Computed values

B2 YCu, same cell size and shape as YAg by DFT (r2SCAN) -> density of electronic states g(E) within roughly 0.2 eV on either side of the Fermi level 0.619 states/eV per atom, average band velocity magnitude at E_F 5.764 10⁵ m/s